DFT results

At the r²SCAN level, ScYGe₂O₇ (C2) shows a per-atom electron population of the occupied Y(4d) states of 1.1, a normalized first moment of the occupied Y 4d projected density of states about the VBM of -2.38 eV, a per-atom electron population of the occupied Sc(3d) states of 1.1, a normalized first moment of the occupied Sc 3d projected density of states about the VBM of -2.35 eV, a per-atom electron population of the occupied Ge(4s) states of 0.5 and a normalized first moment of the occupied Ge 4s projected density of states about the VBM of -6.70 eV.
According to r2SCAN with spin–orbit coupling, holes in the valence band of ZnCdSe₂ (R3m) has a maximum power factor per unit relaxation time (PF/τ) for Seebeck magnitudes ≥ 100 μV/K at 300 K of 6.0 ×10¹⁰ W/(m K² s).
At the r²SCAN level, Cu₃KS₂ (C2/m) shows a per-axis rms displacement of K atoms from equilibrium at 0 K of 0.063 Å, a per-axis rms displacement of Cu atoms from equilibrium at 0 K of 0.056 Å and a per-axis rms displacement of S atoms from equilibrium at 0 K of 0.055 Å.
According to HSE, Sn₂Cu₃Ni₆Sb (P-3m1) has a DOS near EF (about ±0.4 eV) of 0.360 states/eV per atom.
According to r2SCAN shifted to the HSE06 gap, Ta₂AcCsO₇ (P4/mmm) has a zero-frequency electronic refractive index of 1.95, an electronic dielectric constant of 3.80, a n at 589 nm of 1.98, a static electronic birefringence of 0.055, a birefringence at a wavelength of 589 nm of 0.054 and an Abbe's number of 40.
According to r2SCAN+rVV10, Tl₃CsF₄ (P4/nmm) has a net magnetic moment μ of 0.00 Bohr magnetons per atom.
According to r²SCAN, Mn₂NaGe₂ (I4/mmm) has a ρ of 4.90 g/cm3, a decomposition energy ΔEd (compound minus competing phases) of 23 meV atom⁻¹, a cohesive energy Ec of 3.23 eV atom⁻¹ and a D(EF) of 0.43 per eV per atom.
At the r²SCAN level, ErAu3Al7 (R-3c) shows a volume-normalized absorption cross section of a small nanosphere in water (400–700 nm) of 9.6 μm²/μm³ and a volume-normalized absorption cross section of a small nanosphere in water (700–1350 nm) of 3.4 μm²/μm³.
According to r2SCAN with spin–orbit coupling, Y2CoNi3As4 (P-4m2) has a m_orb(Co) for M ∥ c of 0.060 μ_B and a Co orbital moment for magnetization along the a axis of 0.049 μ_B.
At the r²SCAN level, Bi₂Pb₇ (P-31m) shows a ρ of 10.98 g/cm3.
At the r²SCAN level, Ru₅VSc₄ (P4/mmm) shows an elastic shear modulus of 73.3 GPa, a Young's modulus (Y) of 192 GPa, a Poisson's ratio of 0.31, a ρ of 7.81 g/cm3, a B of 171 GPa and a Ranganathan–Ostoja-Starzewski anisotropy index of 0.43.
At the r2SCAN, from the Fermi surface level, Al₄NiNdGe₂ (R-3m) shows a mean intraband plasma frequency of 3.42 eV.
According to r2SCAN+U, CrMgAgF₆ (P-31c) has a bulk elastic modulus of 57 GPa.
According to r2SCAN+rVV10, AlGaZnTe₄ (I-4) (300 K) has a κ_lat of 5.6 W/mK, a lattice thermal conductivity κ_pure of isotopically pure material of 5.7 W/mK, a lattice thermal conductivity at a grain size of 100 nm of 3.0 W/mK, a lattice thermal diffusivity of 4.3 mm²/s, a CV of 1.30 MJ/(m³ K) and a heat-capacity-weighted anharmonic phonon linewidth as a percentage of frequency of 0.79.
According to r²SCAN, SnZr₇ (Fm-3m) has a per-atom electron population of the occupied Zr(4d) states of 3.1, a centre of gravity of the occupied Zr 4d states with respect to the Fermi energy of -1.38 eV, a per-atom electron population of the occupied Sn(5s) states of 1.3, a centre of gravity of the occupied Sn 5s states with respect to the Fermi energy of -7.94 eV, a per-atom electron population of the occupied Sn(5p) states of 3.1 and a centre of gravity of the occupied Sn 5p states with respect to the Fermi energy of -2.70 eV.
According to PET-OMAD-S (machine-learned potential), AlSb (aluminum antimonide) (P6₃/mmc) has a heat of formation of 0.02 eV atom⁻¹. Experimentally, AlSb (F-43m) has a formation enthalpy of -50.4 kJ/mol (298 K).
At the r2SCAN+rVV10 shifted to the HSE06 gap level, Np₂UTl₃Te₆ (C2/m) shows a zero-frequency electronic refractive index of 3.09, an electronic dielectric constant of 9.57, a n at 589 nm of 3.39, a static electronic birefringence of 0.369, a birefringence at a wavelength of 589 nm of 0.435 and a threshold energy for direct absorption of 1 per micrometer of 1.39 eV.
According to LDA, In₂P₂S₂Te₅Se (P1) (uniaxially strained by +1% along [010]) has a calculated electronic band gap of 0.66 eV.
At the r²SCAN level, CuTiP (Pnma) (remark: metallic, and in good metals electrons carry most of the heat) shows a bulk modulus divided by modulus of rigidity of 1.95, a longitudinal elastic wave velocity (vl) of 6.82 km s⁻¹, a shear sound velocity of 3.77 km s⁻¹, a mean sound velocity vm of 4.20 km s⁻¹, a characteristic Debye temperature Θ of 531 K and a minimum lattice contribution to the thermal conductivity of 1.4 W/mK.
According to r²SCAN, HfAg₂Na₂Se₄ (C2/m) has a mean Bader atomic volume of sodium of 10.2 Å3, a mean Bader atomic volume of silver of 20.7 Å3, a mean Bader atomic volume of hafnium of 13.7 Å3 and a mean Bader atomic volume of selenium of 33.5 Å3.
According to r2SCAN+rVV10, NOF₃ (trifluoramine oxide) (R3m) has a volume of 13.4 Å³/atom.
At the r²SCAN level, Y3CuAg (Cmcm) shows a bulk elastic modulus of 62 GPa.
According to r2SCAN+rVV10, P4₁2₁2 SiO₂(100) on a Pnma P₂O₅(100) substrate has a work of separation of 1.84 J m-2, a shortest interatomic distance across the interface of 1.60 Å and an interface dipole potential of -0.195 eV.
According to r2SCAN+rVV10, CsICl6 (C2/c) has an electron effective mass of 2.80 mₑ.